Calculated properties

Within r2SCAN, Ca2Ni3CuAs4 [P-4m2] is found to have a CIE L* of 69, an a* of 17, a b* of 14 and a chroma C* of 21.

HoTl(100) [Pm-3m] grown on ZrN(100) [Fm-3m] was studied in r²SCAN+rVV10, where its W_sep equals 2.40 J/m2, its shortest film–substrate distance equals 2.49 Å and its contact potential equals 1.28 eV.

InAs3O9 [Cc] was studied in r2SCAN, where its formation energy equals -1.37 eV/atom.

HfCrSi2C4 [P3m1] was studied in PBEsol (remark: without LO-TO splitting), where its maximum zone-center phonon frequency (no LO-TO splitting) equals 857 cm-1.

CsPbSbBr6 [P312] was studied in PBEsol+D3(BJ), where its conduction-band effective mass equals 0.66 m_e.

Co2Al9 [P21/c] was studied in r2SCAN, where its formation energy equals -0.28 eV/atom. When Co2Al9 (P21/c) is measured, the formation enthalpy is -330 kJ/mol.

Li3PaSn2Te6 [C2/m] was studied in r²SCAN+rVV10, where its conduction-band effective mass equals 38.00 m_e.

Sc4RuCu3 [P4/mmm] was studied in r2SCAN, where its modulus of elasticity in shear equals 47.1 GPa, its modulus of elasticity equals 123 GPa, its ν equals 0.31, its calculated density equals 5.82 g/cm3, its B equals 106 GPa and its A^U equals 0.03.

Holes in the valence band of MoAl3 [C2/m] was studied in r²SCAN + SOC (remark: The undoped crystal's own electrons and holes change the coefficient by 10 μV/K or more up to 10²⁰ per cm³ at 300 K, up to 10²¹ at 600 K and up to 10²¹ at 900 K, and the second set's often at heavier doping and lower temperature too. Those values, of which some even have their sign reversed, hang on the overlap, and on giving electrons and holes the same relaxation time. HSE06 gives these bands a gap of 0.09 eV), where its peak thermoelectric power factor per relaxation time at 300 K equals 6.2 ×10¹⁰ W/(m K² s), its peak thermoelectric power factor per relaxation time at 600 K equals 7.8 ×10¹⁰ W/(m K² s) and its peak thermoelectric power factor per relaxation time at 900 K equals 6.1 ×10¹⁰ W/(m K² s).

Within SCAN+rVV10, MgCdHgTe3 [Cm] is found to have a conduction-band effective mass of 0.08 m_e.

Within r²SCAN+rVV10 with HSE06 band edges, N on Se's site in Sn3TeSe8 [R-3m] (site 18h at 0.16 0.84 0.08, in the growth that favours it most) (remark: further charges may be stable) is found to have a ΔE_f(q = +3) with the Fermi energy at the VBM of 3.79 eV and a ΔE_f(q = -1) with the Fermi energy at the VBM of 3.65 eV.

Conduction-band electrons in SrV2O6 [Pnma] was studied in r²SCAN + SOC (remark: The electrons are so heavy that they may hop rather than move in bands, which the calculation assumes), where its S at carrier concentration 1e+18 cm⁻³ and T = 300 K equals -824 μV/K, its S at carrier concentration 1e+19 cm⁻³ and T = 300 K equals -625 μV/K, its S at carrier concentration 1e+20 cm⁻³ and T = 300 K equals -428 μV/K and its S at carrier concentration 1e+21 cm⁻³ and T = 300 K equals -233 μV/K.

Within PBEsol, In2B2N2SbAs [Cm] is found to have a volume per atom of 15.9 Å³/atom.

Within r²SCAN+rVV10 with HSE06 band edges, GaN(11-20) [P6_3mc] on top of AlGa3N4(010) [Cm] [wurtzite (11-20)] is found to have a valence band offset (film relative to the substrate) of 0.176 eV and a conduction band offset (film relative to the substrate) of -0.357 eV. When the interface of GaN with Al0.25Ga0.75N is measured, the conduction band offset is 0.36 eV (in size).

Ba4SrAl5Ge [P-6m2] was studied in r2SCAN, where its interband contribution to ε_2 at 0.5 eV equals 13, its interband contribution to ε_2 at 0.75 eV equals 17, its interband contribution to ε_2 at 1 eV equals 30, its interband contribution to ε_2 at 1.25 eV equals 27, its interband contribution to ε_2 at 1.5 eV equals 23 and its interband contribution to ε_2 at 2 eV equals 21.

FeAsP [Pmn21] (at 300 K) was studied in r2SCAN, where its median mean free path (MFP) of heat-conducting phonons equals 59 nm, its thermal-conductivity-weighted median phonon group velocity equals 3.5 km s⁻¹ and its median phonon scattering time for heat-carrying modes equals 17 ps.

Within r²SCAN+rVV10 with HSE06 band edges, Pm-3m MgAu(100) on P21/m TiS3(001) (remark: this method failed a lab check: a barrier's change between two metals on one substrate) is found to have a Schottky barrier height for electrons of 0.36 eV and a Schottky barrier height for holes of 0.73 eV.

V12SnAs3 [Fm-3] was studied in PET-MAD-S 1.6 (machine-learned potential), where its formation energy equals -0.42 eV/atom.

L12 HfIr3 (+2.25% shear, axes [001] and [110]) was studied in PET-OMat-S (machine-learned potential), where its lowest optical phonon frequency at Γ (imaginary shown as negative) equals 117.3 cm-1.

Na4PdGeO6 [C2] was studied in r2SCAN, where its O 2p electron count per atom (filled states) equals 5.1 and its oxygen 2p band centre (filled states only, valence band top at zero) equals -2.35 eV.

Within r²SCAN+rVV10, Im-3m K(110) on Fm-3m HfB12(110), fit 3 is found to have a W_sep of 1.29 J/m2, a shortest film–substrate distance of 2.87 Å and a contact potential of -2.55 eV.

Pu6VO12 [P-1] was studied in r²SCAN+U, where its O 2p electron count per atom (filled states) equals 4.7 and its occupied O 2p band center relative to the Fermi level equals -4.44 eV.

NH4NaPO3F·H2O [Pc] was studied in r²SCAN+rVV10, where its formation energy equals -1.52 eV/atom.

KLiPtBr6 [P312] was studied in r²SCAN+rVV10, where its Li quadrupolar coupling magnitude equals 0.024 MHz, its highest nuclear quadrupole resonance frequency of lithium equals 0.012 MHz, its V_zz(Br) equals 57.1 ×10²¹ V/m², its EFG asymmetry parameter η at the Br site equals 0.17, its Br quadrupolar coupling magnitude equals 426 MHz and its highest nuclear quadrupole resonance frequency of bromine equals 214 MHz.